DFT results

crystal  symmetry  case  theory  average Mössbauer isomer shift (IS) referenced to InSb [mm/s]
Cs3SnSb3  Cm  121Sb Mössbauer spectrum  r2SCAN+rVV10  -0.51
Sb3 Sc1 Sr3  P2_1/c, monoclinic  121Sb Mössbauer spectrum  r2SCAN+rVV10  1.30